First-principles data

compound	space group	method	volume [A^3/atom]
AgCu2C3N3S3	No. 8	DFT (r2SCAN)	18.6